When MgSn in Pmmn is calculated with r2SCAN meta-GGA, the unscreened intraband plasma energy is 5.33 eV, the minimum principal-axis bare plasma energy ħω_p,min is 2.49 eV, the lowest plasmon energy ħω_pl is 12.82 eV, the plasmonic FOM (−Re ε/Im ε) at 633 nm is 0.08, the solar absorptance of an opaque sample is 29 % and the luminous transmittance T_lum for a 10 nm thin film is 9 %. We ran r2SCAN meta-GGA on N₅ScTi₄ in Immm and found that its unscreened intraband plasma energy is 6.07 eV, its minimum principal-axis bare plasma energy ħω_p,min is 5.01 eV, its lowest plasmon energy ħω_pl is 2.46 eV, its photon-energy span of the clear window above the plasmon is 0.00 eV, its plasmonic FOM (−Re ε/Im ε) at 633 nm is 2.3 and its solar absorptance of an opaque sample is 31 %.